| formula | symmetry | functional | result |
|---|---|---|---|
| triclinic Sn2CrF6 | P-1 | r2SCAN + spin-orbit coupling | anisotropy constant K 0.44 MJ/m³; magnetic anisotropy ΔE 0.38 meV per magnetic atom |
| tetragonal SnCoTi10Sb4 | I422 | r2SCAN + spin-orbit coupling | anisotropy constant K -0.13 MJ/m³; magnetic anisotropy ΔE -0.23 meV per magnetic atom; magnetic polarization J (spin only) 0.07 T |
| rhombohedral VTi3Se6 | R-3 | r2SCAN + spin-orbit coupling | anisotropy constant K -0.15 MJ/m³; magnetic anisotropy ΔE -0.20 meV per magnetic atom; magnetic polarization J (spin only) 0.06 T |
| monoclinic Pt3Co8 | C2/m | r2SCAN + spin-orbit coupling | anisotropy constant K 1.67 MJ/m³; magnetic anisotropy ΔE 0.18 meV per magnetic atom; magnetic anisotropy field HK 3.0 T; magnetic hardness parameter κ 1.02; BH_max limit 402 kJ/m³; magnetic polarization J (spin only) 1.42 T |
| NiAs-type FeSb | - | r2SCAN + spin-orbit coupling | anisotropy constant K 1.97 MJ/m³; magnetic anisotropy ΔE 0.45 meV per magnetic atom |
| tetragonal Pt7MnCa2P3 | I-4m2 | r2SCAN + spin-orbit coupling | anisotropy constant K -1.34 MJ/m³; magnetic anisotropy ΔE -1.8 meV per magnetic atom; magnetic polarization J (spin only) 0.25 T |
| tetragonal InCrRh2 | I4/mmm | r2SCAN + spin-orbit coupling | anisotropy constant K 0.92 MJ/m³; magnetic anisotropy ΔE 0.35 meV per magnetic atom |
| LiAg3Mn2O6 | C2/m | r2SCAN + spin-orbit coupling | anisotropy constant K 0.0045 MJ/m³; magnetic anisotropy ΔE 0.0019 meV per magnetic atom |
| tetragonal MnNb4Si | P4/mcc | r2SCAN + spin-orbit coupling | anisotropy constant K -0.46 MJ/m³; magnetic anisotropy ΔE -0.29 meV per magnetic atom |
| tetragonal Ir6RhCr | P4/mmm | r2SCAN + spin-orbit coupling | anisotropy constant K 0.65 MJ/m³; magnetic anisotropy ΔE 0.45 meV per magnetic atom |
| monoclinic TiCrAgS4 | Cm | r2SCAN + spin-orbit coupling | anisotropy constant K 0.026 MJ/m³; magnetic anisotropy ΔE 0.021 meV per magnetic atom |
| monoclinic CuK2RbF8 | P2/m | r2SCAN + spin-orbit coupling | anisotropy constant K 0.074 MJ/m³; magnetic anisotropy ΔE 0.088 meV per magnetic atom |
| In2AlCrO6 | R3 | r2SCAN + spin-orbit coupling | anisotropy constant K 0.014 MJ/m³; magnetic anisotropy ΔE 0.0095 meV per magnetic atom; magnetic polarization J (spin only) 0.33 T |
| tetragonal Al4Co5W | P4/mmm | r2SCAN + spin-orbit coupling | anisotropy constant K 0.54 MJ/m³; magnetic anisotropy ΔE 0.080 meV per magnetic atom |
| tetragonal Al5Co2Zr | I4/mmm | r2SCAN + spin-orbit coupling | anisotropy constant K -0.039 MJ/m³; magnetic anisotropy ΔE -0.014 meV per magnetic atom; magnetic polarization J (spin only) 0.05 T |
| orthorhombic Ir3Co7 | Amm2 | r2SCAN + spin-orbit coupling | anisotropy constant K 1.19 MJ/m³; magnetic anisotropy ΔE 0.13 meV per magnetic atom; magnetic hardness parameter κ 0.84; BH_max limit 423 kJ/m³; magnetic polarization J (spin only) 1.46 T |
| trigonal Mn2Tl3GeCl9 | P-3m1 | r2SCAN + spin-orbit coupling | anisotropy constant K -0.0076 MJ/m³; magnetic anisotropy ΔE -0.0091 meV per magnetic atom |
| FeAsO4 | I-4 | r2SCAN + spin-orbit coupling | anisotropy constant K -0.22 MJ/m³; magnetic anisotropy ΔE -0.15 meV per magnetic atom |
| Co3Ni | P21/m | r2SCAN + spin-orbit coupling | anisotropy constant K 0.29 MJ/m³; magnetic hardness parameter κ 0.37; BH_max limit 432 kJ/m³; magnetic polarization J (spin only) 1.66 T |
| orthorhombic Cr2SiO4 | Fddd | r2SCAN + spin-orbit coupling | anisotropy constant K 1.18 MJ/m³; magnetic anisotropy ΔE 0.28 meV per magnetic atom |
| triclinic CuPt2Ni7 | P-1 | r2SCAN + spin-orbit coupling | anisotropy constant K 4.79 MJ/m³; magnetic anisotropy ΔE 0.50 meV per magnetic atom; magnetic anisotropy field HK 21 T; magnetic hardness parameter κ 4.23; BH_max limit 67 kJ/m³; magnetic polarization J (spin only) 0.58 T |
| tetragonal Ga5Mn | I4/mcm | r2SCAN + spin-orbit coupling | anisotropy constant K -0.081 MJ/m³; magnetic anisotropy ΔE -0.051 meV per magnetic atom |
| NaFeAuI5 | C2/c | r2SCAN + spin-orbit coupling | anisotropy constant K 0.19 MJ/m³; magnetic anisotropy ΔE 0.37 meV per magnetic atom |
| CoIr5 | Amm2 | r2SCAN + spin-orbit coupling | anisotropy constant K 2.62 MJ/m³; magnetic anisotropy ΔE 1.4 meV per magnetic atom |
| rhombohedral MnSiTe3 | R-3 | r2SCAN + spin-orbit coupling | anisotropy constant K -5.11 MJ/m³; magnetic anisotropy ΔE -4.5 meV per magnetic atom; magnetic polarization J (spin only) 0.33 T |
| orthorhombic BiInTi4 | Cmmm | r2SCAN + spin-orbit coupling | anisotropy constant K 0.077 MJ/m³; magnetic anisotropy ΔE 0.014 meV per magnetic atom |
| tetragonal AgCo2Hf2 | P4/mbm | r2SCAN + spin-orbit coupling | anisotropy constant K 1.14 MJ/m³; magnetic anisotropy ΔE 0.29 meV per magnetic atom |
| rhombohedral RuInF6 | R-3 | r2SCAN + spin-orbit coupling | anisotropy constant K -5.69 MJ/m³; magnetic anisotropy ΔE -3.8 meV per magnetic atom; magnetic polarization J (spin only) 0.11 T |
| monoclinic Pt5Co5Fe2 | C2/m | r2SCAN + spin-orbit coupling | anisotropy constant K 3.59 MJ/m³; magnetic anisotropy ΔE 0.51 meV per magnetic atom; magnetic anisotropy field HK 6.7 T; magnetic hardness parameter κ 1.58; BH_max limit 361 kJ/m³; magnetic polarization J (spin only) 1.35 T |
| monoclinic Fe2Ca2Si2C | C2/m | r2SCAN + spin-orbit coupling | anisotropy constant K 0.12 MJ/m³; magnetic anisotropy ΔE 0.042 meV per magnetic atom |
| tetragonal NiFeNb4 | P4/mcc | r2SCAN + spin-orbit coupling | anisotropy constant K -0.99 MJ/m³; magnetic anisotropy ΔE -0.58 meV per magnetic atom; magnetic polarization J (spin only) 0.11 T |
| tetragonal ZnVHf2 | P4/mmm | r2SCAN + spin-orbit coupling | anisotropy constant K 5.20 MJ/m³; magnetic anisotropy ΔE 2.4 meV per magnetic atom |